Crystal & Space group & Case & Method & Remark & Result & observed \\
\hline
Mn2TiSb & Fm-3m & - & r2SCAN meta-GGA & - & magnetic moment per atom 1.27 μ_B/atom & - \\
lanthanum (La) & I4/mmm & - & r²SCAN+rVV10 & doubtful: the cell is unstable against strain in DFT & elastic tensor component C11 17.17 GPa; elastic tensor component C12 50.00 GPa; elastic tensor component C13 16.15 GPa; elastic tensor component C33 27.80 GPa; elastic tensor component C44 10.64 GPa & - \\
CuSnIrS4 & Imma & - & r2SCAN meta-GGA & - & shortest Cu–S bond length 2.30 Å; shortest Ir–S bond length 2.38 Å; shortest Sn–S bond length 2.54 Å & - \\
Sr2Mg3Cu2 & C2/m & (010) surface, ending in Sr2Mg3Cu2 over Sr2Mg3Cu2 & r2SCAN meta-GGA & - & specific surface energy 0.73 J/m^2 & - \\
SrNi2Fe2O7 & I4/mmm & - & r²SCAN+U & - & per-atom electron population of the occupied Ni(3d) states 8.1; barycentre of the filled part of the Ni 3d band referenced to the Fermi energy -3.33 eV; per-atom electron population of the occupied Fe(3d) states 5.6; barycentre of the filled part of the Fe 3d band referenced to the Fermi energy -6.06 eV; per-atom electron population of the occupied O(2p) states 5.1; barycentre of the filled part of the O 2p band referenced to the Fermi energy -3.21 eV & - \\
Ag3Mg2USe6 & C2/m & - & r2SCAN meta-GGA & - & conduction-band effective mass 9° off the bc-plane normal 1.7 m_e; electron effective mass m_e* along the b direction 3.0 m_e; effective electron mass at 9° to the c direction 3.8 m_e & - \\
rhodium(III) iodide (RhI3) & R-3 & - & r²SCAN+rVV10 & - & energy above the convex hull 0.0 meV per atom; cohesive energy 2.90 eV atom⁻¹; theoretical density 6.18 g/cm3; E_form (SOC) -0.341 eV atom⁻¹ & RhI3 (C2/m): density = 6.4 g/cm³, formation enthalpy = -40 kcal/mol (298 K) \\
SrIn2Sn2 & I4/mmm & - & r2SCAN meta-GGA & - & imaginary part of the interband dielectric function at 0.5 eV 27; imaginary part of the interband dielectric function at 0.75 eV 11; imaginary part of the interband dielectric function at 1 eV 7.3; imaginary part of the interband dielectric function at 1.25 eV 6.8; imaginary part of the interband dielectric function at 1.5 eV 8.2; imaginary part of the interband dielectric function at 2 eV 25 & - \\
Mn2Co2NiRhAl2 & P-4m2 & - & r2SCAN meta-GGA & - & imaginary part of the interband dielectric function at 3 eV 17; imaginary part of the interband dielectric function at 5 eV 7.2 & - \\
RbPbCo2Cl8 & R-3 & - & r2SCAN meta-GGA & - & average cobalt spin moment with its induced spin polarisation included 3.49 μB & - \\
TiCr2S6 & C2/m & [010] axis strained uniaxially by -0.75% & PBEsol+DMFT & - & highest long-lived on-site d-electron moment in the paramagnetic (PM) phase 2.513 μB; max. instantaneous d moment 2.921 μB & - \\
Ca3ZnSc3S8 & R-3m & - & r2SCAN meta-GGA & - & per-atom electron population of the occupied Zn(3d) states 10; barycentre of the filled part of the Zn 3d band referenced to the Fermi energy -7.67 eV; per-atom electron population of the occupied Sc(3d) states 1.7; per-atom electron population of the occupied S(3p) states 5.1; barycentre of the filled part of the S 3p band referenced to the Fermi energy -4.21 eV & - \\
Lu6Zn4CdSi & Cmmm & - & vdW-DF-cx & - & electronic DOS in a window of about ±0.4 eV centered on the Fermi energy 0.651 states/eV per atom & - \\
Y2AgSe & Cmcm & - & r2SCAN meta-GGA & - & atomic volume 24.5 Å3/atom & - \\
film of NiGe(101) on AlAs(110) & - & - & r²SCAN+rVV10 & - & shortest nearest-neighbor distance across the interface 2.31 Å; interfacial dipole energy 0.0475 eV & - \\
HgCdO2 & C2/m & vacancy on the oxygen sublattice (V_O) & r²SCAN with HSE06 band edges & further charges may be stable; The perfect crystal gains by a distortion that a defect or a carrier set off in another calculation, so it is probably unstable at 0 K, and these numbers are for the undistorted form & emission FWHM at 300 K for electron capture in charge state +1 0.30 eV & - \\
YHf4Mn5 & P4/mmm & - & DFT (PBEsol) & - & reflectance at 589 nm 51.56 %; RI at 589 nm 3.462; 589 nm extinction coefficient 2.946; RI at 193 nm 1.362; 193 nm extinction coefficient 2.815 & - \\
manganese tetrafluoride (MnF4) & I4_1md & - & r²SCAN+U & - & E_f -2.43 eV atom⁻¹ & MnF4 (phase not stated): formation enthalpy = -1108 kJ/mol (298 K) \\
NaLaP4O12 & P2_1/c & - & r²SCAN shifted to the HSE06 gap & - & direct-transition absorption onset at α = 1 × 10⁴ cm⁻¹ 7.75 eV; calculated absorption threshold measured from the band-gap energy 0.03 eV; direct-transition absorption onset at α = 10 × 10⁴ cm⁻¹ 7.89 eV; direct absorption coefficient at 589 nm 0.00 per μm; maximum theoretical PV efficiency for a 0.5-micrometer-thick absorber (direct absorption only) 0.0 % & - \\
TaFe2 & P63/mmc & - & r2SCAN meta-GGA & - & 11 component of the elastic stiffness tensor in Voigt notation 349 GPa; 12 component of the elastic stiffness tensor in Voigt notation 127 GPa; 13 component of the elastic stiffness tensor in Voigt notation 104 GPa; 33 component of the elastic stiffness tensor in Voigt notation 377 GPa; 44 component of the elastic stiffness tensor in Voigt notation 83.9 GPa & - \\
KNaZnTe2 & C2/c & - & r2SCAN meta-GGA & - & r2SCAN-calculated gap in the absence of spin-orbit effects 2.39 eV & - \\
Y2Ir3Cu & R-3m & - & HSE06 hybrid DFT & doubtful: it includes the strain energy of another functional's geometry & E_f -0.71 eV atom⁻¹ & - \\
ScV2O6 & Cm & - & HSE06 hybrid DFT & - & E_f -2.84 eV atom⁻¹ & - \\
Pt2SnGeO2 & Pc & SL with (m, n) = (2, 2) & DFT (PBEsol) & - & E_f -0.76 eV atom⁻¹ & - \\